In0.5Al0.5As0.6875P0.3125/In0.8125Ga0.1875As0.625P0.375 heterojunction (substrate: InP(001))
functional: HSE06 with spin–orbit coupling
electron barrier from the first layer into the second: -0.593 eV
hole barrier from the first layer into the second: -0.242 eV
calculated first layer's gap: 1.630 eV
calculated second layer's gap: 0.796 eV

perovskite ZnGeO3 (Pnma, no. 62), B_Ge, B doping level: 12.5%
functional: OFR2
net spin moment of the cell: 1 μB
largest spin moment on one atom: 0.440 μB

orthorhombic BaSrMgSb2 (Cmc21, no. 36), mobile electrons
functional: r²SCAN with spin–orbit coupling
remark: The undoped crystal's own electrons and holes change the coefficient by 10 μV/K or more up to 10¹⁸ per cm³ at 900 K, and the second set's often at heavier doping and lower temperature too. Those values hang on the gap, and on giving electrons and holes the same relaxation time. r2SCAN usually makes a gap too narrow. HSE06 gives these bands a gap of 0.86 eV
highest power factor over relaxation time (300 K): 3.4 ×10¹⁰ W/(m K² s)
highest power factor over relaxation time (600 K): 9.2 ×10¹⁰ W/(m K² s)
highest power factor over relaxation time (900 K): 18 ×10¹⁰ W/(m K² s)

hexagonal MgPdPt (P63/mmc, no. 194)
functional: r²SCAN
field gradient Vzz (Mg): 0.59 ×10²¹ V/m²
field gradient's asymmetry (Mg): 0.00
quadrupole coupling size (Mg): 2.84 MHz
highest NQR line (Mg): 0.851 MHz
field gradient Vzz (Pd): 5.17 ×10²¹ V/m²
field gradient's asymmetry (Pd): 0.00

rhombohedral Hf2PSe2 (R-3m, no. 166)
functional: BEEF-vdW
elastic constant C33: 21.48 GPa
elastic constant C44: 5.23 GPa
Poisson's ratio (Hill average): 0.236

tetragonal ordered CdTe0.5S0.5 (I-42d, no. 122)
functional: r²SCAN and r²SCAN+rVV10
largest Pockels coefficient: 4.74 pm/V
largest n3r: 80.6 pm/V
largest n3r over the permittivity along the field: 7.96 pm/V

monoclinic Tl2ThI4Br2 (C2/m, no. 12)
functional: r²SCAN+rVV10
electron effective mass: 0.55 m_e

orthorhombic CaNbBi2O8 (Cmmm, no. 65)
functional: SevenNet-0 (machine-learned potential)
formation energy: -1.78 eV/atom